According to SCAN+rVV10, LaBiO2Se [I4mm] has a cell volume (Z = 2) of 192.5 Å³. According to optB86b-vdW, CsYCdBr6 [P312] (remark: doubtful: it relaxed to a cell whose proportions differ from the given one's by over 8%) has a unit cell volume (9 atoms) of 348.1 Å³ and a volume per atom of 38.68 Å³. According to PBE, W2MoGeSi5 [Cm] has a conventional cell volume (Z = 2) of 250.9 Å³. At the LDA level, Sc2Ge2S5 [P-3m1] shows a unit cell volume (Z = 1) of 174.3 Å³ and a volume per atom of 19.37 Å³. According to PBEsol, Zr3Si3N8 [R-3m] has a volume of the unit cell (hexagonal axes) of 455.2 Å³ and a number of formula units Z of 3. At the PET-OMat-S (machine-learned potential) level, Cu2HgPbS4 [I-42m] shows a unit cell volume (Z = 2) of 364.5 Å³ and a volume per atom of 22.78 Å³. According to r2SCAN, CrIrPd2 [P4/mmm] has a volume of the conventional unit cell of 57.56 Å³ and a number of atoms in the cell of 4. According to BLYP, VFe2 [I4/mmm] (remark: doubtful) has a volume of the conventional unit cell of 74.56 Å³ and a number of atoms in the cell of 6. According to PBEsol, Cu3Si2 [R-3m] has a unit cell volume (hexagonal axes, Z = 3) of 182.3 Å³. According to r²SCAN+rVV10, Pb5I2F8 [R3m] has a volume of the unit cell (hexagonal axes, Z = 3) of 894.2 Å³. According to PBE, Sc2AlC2 [I4/mmm] has a unit-cell volume of 137.6 Å³, a number of atoms in the cell of 10 and a volume per atom of 13.76 Å³. According to r²SCAN+rVV10, LaAu3In4 [P4/mmm] has a unit cell volume (Z = 1) of 187.7 Å³ and a volume per atom of 23.46 Å³. According to MACE-MPA-0+D3(BJ) (machine-learned potential), La2Y2ScAl3O12 [P-4] has a conventional cell volume of 222.0 Å³ and a number of formula units Z of 1. At the PBEsol level, Y7In2Se3 [C2/m] shows a unit-cell volume (Z = 2) of 628.0 Å³ and a volume per atom of 26.17 Å³. At the PBEsol level, Tl3GaAlSb5 [Imm2] shows a cell volume (20 atoms) of 667.9 Å³. At the PET-OMat-S (machine-learned potential) level, PdPt2 [P63/mmc] shows a unit cell volume (Z = 2) of 94.62 Å³. At the HISS level, Li3VTe4 [P-43m] shows a conventional cell volume (8 atoms) of 291.7 Å³. At the r2SCAN level, Li2MgCl4 [Pna21] shows a volume of the unit cell (28 atoms) of 672.3 Å³. At the vdW-DF3-opt1 level, CdZrN2 [P3m1] shows a cell volume (4 atoms) of 55.20 Å³. At the PBEsol level, InGaSc4N6 [Cm] shows a unit cell volume (Z = 2) of 314.3 Å³ and a volume per atom of 13.09 Å³. At the r²SCAN+rVV10 level, Fe8Ge [R-3] shows a unit cell volume (hexagonal axes, 27 atoms) of 317.0 Å³. At the vdW-DF-C09 level, Al2PbSnO6 [P4/mmm] shows a unit cell volume (Z = 1) of 142.7 Å³. At the r2SCAN level, BaZnSe2 [Pnma] shows a unit cell volume of 473.1 Å³ and a number of formula units Z of 4. At the vdW-DF-C09 level, hexagonal La2O3 shows a unit-cell volume (Z = 1) of 79.93 Å³ and a volume per atom of 15.99 Å³. According to rev-vdW-DF2, PdSiS3 [C2/m] has a unit cell volume of 412.8 Å³ and a number of atoms in the cell of 20. At the MACE-MPA-0+D3(BJ) (machine-learned potential) level, Ba2PbSnO6 [Fm-3m] shows a cell volume of 609.0 Å³, a number of atoms in the cell of 40 and a volume per atom of 15.22 Å³. At the LDA level, Ga3BN2P2 [P-4m2] shows a unit cell volume (8 atoms) of 104.2 Å³. According to r2SCAN, TiW [Fd-3m] has a cell volume V of 257.9 Å³ and a number of atoms in the cell of 16. At the r²SCAN+rVV10 level, Rb4FeS4 [P42/nmc] shows a unit-cell volume (Z = 2) of 562.9 Å³. According to r²SCAN+U, Ca7Cu8NiO16 [Amm2] has a cell volume (Z = 2) of 748.2 Å³. According to Stillinger-Weber (force field), CdZn3S3Te [Imm2] has a volume of the unit cell of 744.1 Å³ and a number of formula units Z of 4. At the PBEsol level, In2Al2NSb3 [P-4m2] shows a unit cell volume (8 atoms) of 209.8 Å³.